[r2SCAN meta-GGA] Y2SeF4 [No. 166]: electron DOS mass m_de = 0.53 m0, N_c at room temperature = 9.7e+18 per cm³, energy offset of the second conduction band from the first = 0.26 eV, m_h* = 1.1 m0, effective hole mass for density of states calculations = 4.1 m0, N_v at room temperature = 2.1e+20 per cm³
[r2SCAN meta-GGA] MgPdZn6 [C2/m]: ρλ figure of merit along the worst transport axis = 17.0 ×10⁻¹⁶ Ω m²
[LAK] ordered MgS0.5Te0.5 [No. 160], (0001) plane strained biaxially by +1.5%: strain energy E_s = 3.537 meV atom⁻¹, average in-plane stress (tensile positive) = 1.282 GPa
[r2SCAN meta-GGA] NbO2 (niobium dioxide) [No. 88]: bulk modulus B_0 = 229 GPa [experiment: NbO2 (tetragonal, I41/a): bulk modulus 234.55 GPa (298 K, isothermal, Hill average from single-crystal constants, ultrasonic pulse)]